Simulation summary

| Formula | Space group | Functional | Result |
|---|---|---|---|
| orthorhombic ThSe₂ | No. 62 | r²SCAN+rVV10 | volume of the unit cell 305.3 Å³; number of formula units Z 4; volume per atom 25.44 Å³ |
| tetragonal Sr₃Ga₂O₆ | No. 139 | SevenNet-l3i5 (machine-learned potential) | unit cell volume (Z = 2) 309.8 Å³ |
| monoclinic In₃₁Bi₂₉O | No. 8 | DFT (r2SCAN) | unit cell volume (Z = 2) 3820 Å³ |
| trigonal GaCr₃Se₆ | No. 156 | DFT (r2SCAN) | cell volume V 871.2 Å³; number of formula units Z 4 |
| monoclinic SrIrCd₂ | No. 8 | DFT (r2SCAN) | volume of the conventional unit cell (8 atoms) 205.1 Å³ |
| orthorhombic Cs₂SnO₃ | No. 63 | DFT (r2SCAN) | unit-cell volume (Z = 4) 513.1 Å³ |
| orthorhombic Hf₂S | No. 63 | DFT-PBEsol | volume of the conventional unit cell (Z = 4) 225.5 Å³ |
| Mg4WTe3O16 | C2 | hybrid DFT (HSE06) | unit cell volume 525.5 Å³; number of atoms in the cell 48 |
| hexagonal SnGe | No. 186 | MACE-MPA-0 (machine-learned potential) | unit cell volume (4 atoms) 114.6 Å³ |
| hexagonal diamond Si | No. 194 | spline MEAM (force field) | volume of the conventional unit cell 80.28 Å³; number of atoms in the cell 4 |
| Zn6Te5S | P31m | MACE-MPA-0 (machine-learned potential) | unit cell volume 336.7 Å³; number of atoms in the cell 12 |
| orthorhombic Nb₂PdPtGe₂ | No. 26 | SG4 | conventional cell volume 187.3 Å³; number of formula units Z 2 |